Computed values

rigid-ion Morse (force field) predicts that rhombohedral BaTiO3 in R3m (+3% biaxial strain in the (10-10) plane, other dimensions held) (remark: doubtful) has a strain energy per atom of 26.16 meV/atom and a mean in-plane normal stress in the tension-positive convention of 10.15 GPa.
MACE-MPA-0 (machine-learned potential) predicts that ScF3 in Pm-3m (-3% uniaxial strain along [110], other dimensions held) has a strain energy per atom of 6.580 meV/atom and a σ_uniaxial (tensile > 0) of -4.219 GPa.